monoclinic titanium tantalum telluride (Ti2TaTe6) [C2/m] by r2SCAN+rVV10 -> total DOS at the Fermi energy calculated with SOC 0.50 per eV per atom